First-principles data

When Rb4Na3LiCa8I24 (Cm) is calculated with r²SCAN+rVV10, the unit cell volume (80 atoms) is 3413 Å³.

When monoclinic BaCd$_2$P$_2$ (No. 12) is calculated with r2SCAN, the unit cell volume (10 atoms) is 257.5 Å³.

We ran r²SCAN+U+rVV10 on orthorhombic CoNbO$_6$Sn (No. 18) and found that its unit cell volume is 382.0 Å³ and its number of formula units Z is 4.

We ran PBEsol on orthorhombic NbO$_6$Pb$_2$Sb (No. 38) and found that its unit cell volume (20 atoms) is 310.1 Å³.

When tetragonal Co$_4$FeIn$_5$ (No. 123) is calculated with PBEsol, the unit cell volume (10 atoms) is 147.5 Å³.

We ran PET-OMat-S (machine-learned potential) on orthorhombic AlIn$_2$N$_4$Sc (No. 25) and found that its unit cell volume is 92.73 Å³, its number of atoms in the cell is 8 and its volume per atom is 11.59 Å³.

When Y6Ir2Ga (Immm) is calculated with r2SCAN, the unit cell volume (36 atoms) is 920.2 Å³.

We ran r2SCAN on rhombohedral FePd (No. 166) and found that its unit cell volume (hexagonal axes, Z = 3) is 82.64 Å³.

When tetragonal Ga$_4$MoNi$_6$W (No. 139) is calculated with MACE-MPA-0 (machine-learned potential), the unit cell volume (24 atoms) is 302.7 Å³.

We ran LDA on orthorhombic CoPtW$_2$ (No. 25) and found that its unit cell volume is 54.95 Å³ and its number of atoms in the cell is 4.

When tetragonal C$_4$Fe$_4$LaY$_3$ (No. 107) is calculated with PBEsol, the unit cell volume (24 atoms) is 357.4 Å³ and the volume per atom is 14.89 Å³.

When orthorhombic Ba$_3$H$_2$O$_6$Ti$_3$ (No. 63) is calculated with r2SCAN, the unit cell volume (56 atoms) is 814.8 Å³.